Simulation summary

RbLuO2 [R-3m, No. 166], for T = 600 K | r2SCAN | third- to second-order force ratio F3/F2 in percent at classical thermal displacements 25 | percentage of the inverse lifetime of heat-carrying phonons due to four-phonon collisions 21 | wave-like tunneling share of κL in percent 6
Sr2AgBiO6 [P2_1/c, No. 14], for T = 300 K | r2SCAN | third- to second-order force ratio F3/F2 in percent at classical thermal displacements 18 | percentage of the inverse lifetime of heat-carrying phonons due to four-phonon collisions 6 | wave-like tunneling share of κL in percent 8
BeCN2 [I-4m2, No. 119], for T = 300 K | r2SCAN | third- to second-order force ratio F3/F2 in percent at classical thermal displacements 14 | percentage of the inverse lifetime of heat-carrying phonons due to four-phonon collisions 15 | wave-like tunneling share of κL in percent 1
KEr(SO4)2 [P21/c], at 300 K | r2SCAN | third- to second-order force ratio F3/F2 in percent at classical thermal displacements 13
MgTe [P4_2/mnm, No. 136], for T = 300 K | r²SCAN+rVV10 | third- to second-order force ratio F3/F2 in percent at classical thermal displacements 24 | percentage of the inverse lifetime of heat-carrying phonons due to four-phonon collisions 19 | wave-like tunneling share of κL in percent 2
ordered Ba0.2Sr0.8Te [I4/mmm, No. 139], for T = 600 K | r²SCAN+rVV10 | third- to second-order force ratio F3/F2 in percent at classical thermal displacements 28 | percentage of the inverse lifetime of heat-carrying phonons due to four-phonon collisions 23 | wave-like tunneling share of κL in percent 7
Co2Al9 [P21/c], at 300 K | r2SCAN | third- to second-order force ratio F3/F2 in percent at classical thermal displacements 16 | percentage of the inverse lifetime of heat-carrying phonons due to four-phonon collisions 5 | wave-like tunneling share of κL in percent 10
K3Cu2O4 [Cmcm, No. 63], for T = 300 K | r2SCAN | third- to second-order force ratio F3/F2 in percent at classical thermal displacements 21 | percentage of the inverse lifetime of heat-carrying phonons due to four-phonon collisions 10 | wave-like tunneling share of κL in percent 13
Ca2LaNbO6 [Pc, No. 7], for T = 300 K | r2SCAN | third- to second-order force ratio F3/F2 in percent at classical thermal displacements 15 | percentage of the inverse lifetime of heat-carrying phonons due to four-phonon collisions 19 | wave-like tunneling share of κL in percent 40
Sc3BO6 [Cmc21], at 300 K | r2SCAN | third- to second-order force ratio F3/F2 in percent at classical thermal displacements 12 | percentage of the inverse lifetime of heat-carrying phonons due to four-phonon collisions 6 | wave-like tunneling share of κL in percent 11
orthorhombic MgGeN2 [Pna2_1, No. 33], for T = 300 K | r2SCAN | third- to second-order force ratio F3/F2 in percent at classical thermal displacements 14 | percentage of the inverse lifetime of heat-carrying phonons due to four-phonon collisions 2 | wave-like tunneling share of κL in percent 0.00
Sr4SbAsO [I4mm, No. 107], for T = 600 K | r²SCAN+rVV10 | third- to second-order force ratio F3/F2 in percent at classical thermal displacements 24 | percentage of the inverse lifetime of heat-carrying phonons due to four-phonon collisions 18 | wave-like tunneling share of κL in percent 16